With r²SCAN, we obtain for the zinc-blende silicon carbide (110) surface (top layer SiC, then SiC, from the bulk band edges) a surface ionization energy of 6.2 eV. Experiment gives SiC (cubic, F-43m) a surface ionisation energy of 7 eV (photoemission threshold).
With HSE, we obtain for the point defect Te_Ga in Ga2TeS2 in I4_1md (remark: further charges may be stable) a (+1/+3) transition level above the valence band of 0.07 eV, a (+1/+3) transition level below the conduction band of 2.94 eV, a (0/+1) donor level above the valence band of 0.95 eV, a donor ionization energy (0/+1) of 2.06 eV, an acceptor ionization energy (-1/0) of 1.20 eV and a (-1/0) acceptor level below the conduction band of 1.82 eV.
Calculations on LaHfIr2Zn in I-4m2 with r²SCAN yield a density of states at the Fermi energy including spin-orbit interaction of 0.51 per eV per atom and a cohesive energy with SOC of 5.57 eV atom⁻¹.
With r²SCAN+U, we obtain for NaLaCoWO6 in P21 (at 300 K) a κph ∥ a of 3.2 W/mK, a b-direction phonon thermal conductivity kph of 3.2 W/mK and a lattice part of the thermal conductivity along c of 2.4 W/mK.